Simulation summary

Crystal  Symmetry  Theory  D(E$_F$) [per eV per atom]
TiTa$_3$Cr$_8$  P3m1  r2SCAN meta-GGA  0.66
YHf$_5$  P-62m  r2SCAN meta-GGA  0.68
La$_2$CoSi$_2$  C2/m  r2SCAN meta-GGA  0.51
LaY2Ga6  P6/mmm  r2SCAN meta-GGA  0.39
Y$_3$Mg$_2$Rh$_3$Zn  Amm2  r2SCAN meta-GGA  0.49
Sr2Ni5B4  C2/m  r2SCAN meta-GGA  0.38
Pt$_2$GaSe$_3$  P-3m1  r2SCAN+rVV10  0.21
BaNb$_3$Te$_3$  P2$_1$/m  r2SCAN+rVV10  0.35